formula  space group  functional  largest longitudinal e [C/m²]  largest longitudinal d [pC/N]  largest shear d [pC/N]  size of hydrostatic d [pC/N]  largest longitudinal g [mV m/N]  largest thickness coupling k2 [%]
orthorhombic SrZnF4  Cmc21  r²SCAN  0.55  14.1  37.9  2.2  99.3  2.7
monoclinic ordered Sr0.25Ca0.75HfO3  Pm  r²SCAN  0.34  1.6  2.0  0.3  6.5  0.2
tetragonal BaLa2S4  I-42d  r²SCAN+rVV10 and r²SCAN  0.38  6.5  11.5  0.0  36.1  0.8
orthorhombic SrBi3CuS6  Pmc21  r²SCAN  1.02  31.7  78.7  2.6  43.8  2.1
sillenite-type Bi12SiO20  -  r²SCAN  1.58  34.4  59.6  0.0  76.4  6.6
YNb3(PO4)6  R3  r²SCAN  0.14  1.1  2.1  1.8  11.5  0.2
rhombohedral Ag3VSeS3  R3m  r²SCAN+rVV10 and r²SCAN  0.08  8.4  14.3  1.0  157  0.4